First-principles data

CrAg₂CaF₈ (P2/m)
functional: r²SCAN+U
nearest-neighbour bond length d(Cr–F): 1.91 Å
nearest-neighbour bond length d(Ag–F): 2.22 Å
nearest-neighbour bond length d(Ca–F): 2.22 Å

RhSrSi₂(013) slab (P2₁/m)
functional: DFT-r2SCAN
work function Φ: 3.4 eV

P63/mmc Tc(0001) on P-3m1 La2O2S(0001)
functional: r²SCAN+rVV10
remark: this method failed a lab check: work of separation
work of separation: 1.44 J/m^2

TaTiSi (P31m), point defect As_Si (6-fold site), site fraction 1/9
functional: DFT-PBEsol
remark: doubtful: the average over energy may be far from the value at the Fermi level itself, and can even change the other way
density of states N(E) averaged over approximately EF ± 0.4 eV: 0.818 states/eV per atom

Mg3La on SiGe(001)
functional: r²SCAN with HSE06 band edges
remark: this method failed its lab check
n-type barrier height: 0.51 eV
p-type barrier height: 0.53 eV

Ag₄Mg₃Sc₂ (P3̄m1)
functional: DFT-r2SCAN
bulk modulus K: 72 GPa

Mg2MnWO6 (R3)
functional: r²SCAN+U with independent particles and r²SCAN+U's gap, at 589 nm
birefringence at 589 nm (if below the direct band gap): 0.081
refractive index at 589 nm (for photon energies below the direct gap): 2.29

GaPd₉Sb₂ (P4/mmm)
functional: DFT-r2SCAN
ε′(633 nm): -4.6
imaginary part of the relative permittivity at 633 nm: 35

NpTl₂Rb₃Se₆ (C2/m)
functional: r²SCAN+rVV10
absolute local spin moment on Np including SOC: 2.89 Bohr magnetons
total spin magnetic moment with spin-orbit coupling: 3.00 μB per formula unit

Ca4PdIn (C2/c), (001) surface, 11.2 Å film
functional: DFT-HSE06
remark: doubtful: it includes the strain energy of another functional's geometry
surface energy σ: 0.6 J/m^2

BaLuO6I (P312)
functional: DFT-HSE06
calculated energy gap: 4.1 eV

CoRuZrSc (P4mm)
functional: DFT-HSE06
remark: without LO-TO splitting
ω_max(Γ): 317 cm^-1